{"compound": "Cs2Ca(CO3)2", "space_group": "R-3m, #166", "method": "r²SCAN", "formation energy per atom [eV atom⁻¹]": -2.13}
{"compound": "CaIr2SiPb", "space_group": "I4mm", "method": "vdW-DF-cx", "formation energy per atom [eV atom⁻¹]": -0.46}
{"compound": "scheelite-type barium tungstate", "method": "revPBE+D3", "formation energy per atom [eV atom⁻¹]": -2.61, "measured": "formation enthalpy -2.823 eV/atom (tetragonal)"}
{"compound": "BaIrAs2", "space_group": "Cmcm, #63", "method": "r²SCAN", "formation energy per atom [eV atom⁻¹]": -0.84}
{"compound": "Ac6MoO12", "space_group": "R-3", "method": "r²SCAN", "formation energy per atom [eV atom⁻¹]": -3.36}
{"compound": "magnesiochromite (magnesium chromite)", "method": "r²SCAN", "formation energy per atom [eV atom⁻¹]": -2.64, "measured": "formation enthalpy -1782.7 kJ/mol, or -2.6395 eV/atom (298 K)"}
{"compound": "YMg2Ag3", "space_group": "P4/mmm, #123", "method": "r²SCAN", "formation energy per atom [eV atom⁻¹]": -0.23}
{"compound": "dry ice (carbon dioxide)", "method": "vdW-DF2", "formation energy per atom [eV atom⁻¹]": -1.54}